Simulation summary

[PW91] orthorhombic copper dialuminide(010) surface in Cmmm, 11.6 Å slab (remark: doubtful: it includes the strain energy of another functional's geometry): γ_surf = 1.01 J/m^2
[r2SCAN] monoclinic HfZr2(11-2) surface in C2/m: γ_surf = 1.92 J/m^2
[r2SCAN+rVV10] cubic CrGa4(110) surface in Im-3m, different surface termination, without spin polarization: γ_surf = 1.84 J/m^2
[PET-OMAD-S (machine-learned potential)] tetragonal silver gallium sulfide(110) surface, 5.9 Å slab: γ_surf = 0.42 J/m^2
[r2SCAN] Li2PtO3 in C2/m, (131) surface: γ_surf = 1.39 J/m^2
[PBE] ScTaC2 in R-3m, (11-20) surface, 6.3 Å film (remark: doubtful: it includes the strain energy of another functional's geometry): γ_surf = 3.05 J/m^2
[PBEsol] rhombohedral PbSnS2(10-10) surface in R-3m, 4.8 Å slab: γ_surf = 0.29 J/m^2
[PBE] tetragonal LiMgHf2Si2(111) surface in P-4m2: γ_surf = 1.19 J/m^2